| Compound | Symmetry | System | Method | Result |
|---|---|---|---|---|
| Ir7Sn | Fm-3m | - | vdW-DF-cx | N(E) within ~0.2 eV of EF 0.830 states/eV per atom |
| C2LaNi | Amm2 | - | SG4 | N(E) within ~0.2 eV of EF 0.515 states/eV per atom; mean Fermi speed 2.933 10⁵ m/s |
| AlCuIrNi | Pmmm | - | DFT-HSE06 | N(E) within ~0.2 eV of EF 0.301 states/eV per atom; mean Fermi speed 5.550 10⁵ m/s; GH 90.33 GPa; E_Hill 236.8 GPa; Hill-averaged Poisson ratio 0.311; aggregate compressional wave velocity VP 5.359 km s⁻¹ |
| Pt4Sc5Sn | P4/mmm | +2.4% strain applied along the [100] axis | MVS | N(E) within ~0.2 eV of EF 0.608 states/eV per atom |